Simulation summary

rhombohedral Nb2Si3C5 [R3m, #160] / HSE06 / cell volume (hexagonal axes): 352.9 Å³ / number of formula units Z: 3 / volume per atom: 11.76 Å³
rhombohedral lead manganese oxide (PbMnO3) [R-3c, #167] / r2SCAN+U+rVV10 / cell volume (hexagonal axes, Z = 6): 343.2 Å³ / volume per atom: 11.44 Å³
rhombohedral manganese chromium aluminum sulfide (Mn2Cr3AlS8) [R-3m, #166] / r2SCAN+rVV10 / cell volume (hexagonal axes, Z = 3): 764.3 Å³ / volume per atom: 18.20 Å³
In5P4As [R3m] / MACE-MPA-0 (machine-learned potential) / cell volume (hexagonal axes): 817.7 Å³ / number of formula units Z: 3
orthorhombic IBr [Cmcm, #63] / r2SCAN+rVV10 / cell volume (8 atoms): 291.8 Å³
cubic chromium nitride (Cr4N) [P-43m, #215] / PET-OMat-S (machine-learned potential) / cell volume (5 atoms): 57.14 Å³
B1 NaBr / PBEsol / cell volume: 208.6 Å³ / number of formula units Z: 4 / volume per atom: 26.07 Å³
hexagonal TiBe3MgB3P3O18 [P-6c2, #188] / HSE06 / cell volume: 629.3 Å³ / number of atoms in the cell: 58 / volume per atom: 10.85 Å³
monoclinic ZnCu2GeTe4 [C2, #5] / SG4 / cell volume: 424.0 Å³ / number of formula units Z: 2
tetragonal intermetallic HoPt4Au2Tl [I4/mmm, #139] / vdW-DF3-opt2 / cell volume (Z = 2): 280.0 Å³
hexagonal vanadium molybdenum nitride (V4Mo9N14) [P63/m, #176] / r2SCAN / cell volume (Z = 2): 527.6 Å³
orthorhombic manganese thorium nitride (MnTh2N3) [Immm, #71] / r2SCAN / cell volume (12 atoms): 173.2 Å³ / volume per atom: 14.43 Å³
trigonal lithium hafnium selenide (LiHfSe2) [P3m1, #156] / r2SCAN / cell volume: 403.0 Å³ / number of formula units Z: 5
cubic intermetallic PdTl [Pm-3m, #221] / r2SCAN / cell volume: 38.12 Å³ / number of formula units Z: 1 / volume per atom: 19.06 Å³
orthorhombic francium plutonium chloride (FrPu2Cl7) [Cmmm, #65] / r2SCAN+U / cell volume: 675.8 Å³ / number of atoms in the cell: 20
Hf3S5Se [R3] / rev-vdW-DF2 / cell volume (hexagonal axes, 27 atoms): 607.6 Å³ / volume per atom: 22.50 Å³